DFT results

[DFT (r2SCAN)] Rb3HfF7 (space group P4/mbm), species: RbF, start: crystal (remark: the crystal is unstable): mean energy to give off all its RbF as a solid = 0.41 eV per formula unit of RbF